Computed values

Compound & Space group & Case & Method & Result \\
\hline
Hf₂Ba₃O₇ & I4/mmm & - & r2SCAN & bulk modulus 135 GPa \\
Ba3Ce2PuO9 & P-3m1 & - & r2SCAN & energy above hull 46 meV/atom; cohesive energy 6.21 eV/atom; density 6.90 g/cm³; formation energy with spin-orbit coupling -3.373 eV/atom \\
ZrMnC & P-62m & - & r2SCAN & interband ε2 (3 eV) 11; interband ε2 (5 eV) 10 \\
CeYTe6 & Amm2 & - & r2SCAN+rVV10 & magnetisation 0.038 T; spin polarisation at Fermi level 42 % \\
RhYGe₃ & P2/m & - & r2SCAN & electrons per atom (filled shells, Ge 4p) 2.7; band centre from the Fermi level (filled shells, Ge 4p) -3.45 eV \\
Rh₅SrSb₃ & Cmcm & - & r2SCAN & electrons per atom (filled shells, Rh 4d) 8.5; band centre from the Fermi level (filled shells, Rh 4d) -2.42 eV; electrons per atom (filled shells, Sb 5s) 1.5; band centre from the Fermi level (filled shells, Sb 5s) -10.34 eV; electrons per atom (filled shells, Sb 5p) 3.4; band centre from the Fermi level (filled shells, Sb 5p) -4.05 eV \\
AlCa₃P₃ & Pnma & at 300 kelvin & r2SCAN & lattice thermal conductivity 3.3 W/(m K); isotopically pure lattice thermal conductivity 3.3 W/(m K); lattice thermal conductivity in 100 nm grains 2.5 W/(m K); lattice thermal diffusivity 2.0 mm²/s; isochoric heat capacity 1.64 MJ/(m³ K); heat capacity weighted anharmonic linewidth percent of frequency 1.3 \\
Rb4BeP2 & R-3m & - & r2SCAN+rVV10 & magnetic moment 0.00 μB per atom \\